* Mg2NbIr (F-43m): PET-OMat-S (machine-learned potential) volume of the conventional unit cell (16 atoms) 267.1 Å³
* monoclinic C12H12S4 (P21/c, no. 14): rVV10 volume of the conventional unit cell 1127 Å³, number of formula units Z 4
* cubic Rh7Nb (Fm-3m, no. 225): OFR2 volume of the conventional unit cell (Z = 4) 446.1 Å³
* tetragonal Ga16Fe3Sc4 (P4/mmm, no. 123): r2SCAN volume of the conventional unit cell (Z = 1) 374.7 Å³